Calculated properties

formula & symmetry & case & method & result \\
\hline
Co$_3$MnNi$_3$Pt & Amm2 & - & PET-OMat-S (machine-learned potential) & Hill shear modulus 81.79 GPa; Young's modulus (Voigt–Reuss–Hill average) 211.4 GPa; Poisson's ratio (Voigt–Reuss–Hill average) 0.292; longitudinal sound velocity v$_l$ (polycrystalline) 5.120 km s⁻¹; polycrystalline shear wave velocity 2.774 km s⁻¹; Θ$_D$ (elastic) 405.1 K \\
Cl$_4$ORbV & C2 & - & SOGGA & Hill shear modulus 4.76 GPa; Young's modulus (Voigt–Reuss–Hill average) 12.03 GPa; maximum zone-centre vibrational frequency of the computational cell 1055 1/cm; Poisson's ratio (Voigt–Reuss–Hill average) 0.265; longitudinal sound velocity v$_l$ (polycrystalline) 2.298 km s⁻¹; polycrystalline shear wave velocity 1.300 km s⁻¹ \\
RbBeAs & P63/mmc & on the lattice of RbBeP & DFT-r2SCAN & Hill shear modulus 36.55 GPa; Young's modulus (Voigt–Reuss–Hill average) 90.63 GPa; c$_{11}$ 146.4 GPa; c$_{12}$ 45.59 GPa; c$_{13}$ 15.04 GPa \\
SrIn2P2 & C2/m & - & DFT-PBEsol & Hill shear modulus 35.15 GPa; Young's modulus (Voigt–Reuss–Hill average) 87.25 GPa; Poisson's ratio (Voigt–Reuss–Hill average) 0.241; longitudinal sound velocity v$_l$ (polycrystalline) 4.591 km s⁻¹; polycrystalline shear wave velocity 2.682 km s⁻¹; Θ$_D$ (elastic) 299.8 K \\